DFT results

Task: estimate the HSE06 result for Ba2SrIn2O6 (I4/mmm).
Answer: calculated band-gap energy 2.20 eV

Task: estimate the PBEsol+DMFT result for CuMo6Ti5 (Immm).
Answer: calculated band-gap energy 0.00 eV